Calculated properties

We ran DFT (PBEsol) on tetragonal LaRhPb3 (space group I4mm) and found that its unit cell volume is 269.0 Å³, its number of atoms in the cell is 10 and its volume per atom is 26.90 Å³.

We ran r2SCAN meta-GGA on trigonal NaLiMg2Pd2H6 (space group P-3m1) and found that its unit cell volume is 137.1 Å³ and its number of atoms in the cell is 12.

When hexagonal KGeSb (space group P63mc) is calculated with PET-OMAD-S (machine-learned potential), the unit cell volume is 187.6 Å³ and the number of atoms in the cell is 6.

We ran r2SCAN meta-GGA on tetragonal BaZnCd3 (space group I4mm) and found that its unit cell volume (10 atoms) is 266.7 Å³.

When tetragonal MgP2O6 (space group I4122) is calculated with DFT (PBE), the unit cell volume is 1043 Å³, the number of formula units Z is 4 and the volume per atom is 28.96 Å³.

When tetragonal MnNiCo2Pd12 (space group I4/mmm) is calculated with DFT (PBEsol), the unit cell volume (32 atoms) is 442.5 Å³ and the volume per atom is 13.83 Å³.

We ran DFT (PBE) on monoclinic ZrVC2 (space group C2/m) and found that its unit cell volume (16 atoms) is 176.4 Å³.

When LuO2 (space group Immm) is calculated with r2SCAN meta-GGA, the unit cell volume (Z = 4) is 152.6 Å³ and the volume per atom is 12.72 Å³.